formula  symmetry  system  functional  elastic-constant Debye temperature T_D [K]  experiment
CaPbSe2  P4/mmm, No. 123  -  PBEsol  241.5  -
wurtzite GaN  P63mc  -1.5% biaxial strain in the (0001) plane  PBEsol  616.9  unstrained GaN (P63mc): Debye temperature 600 K (298 K)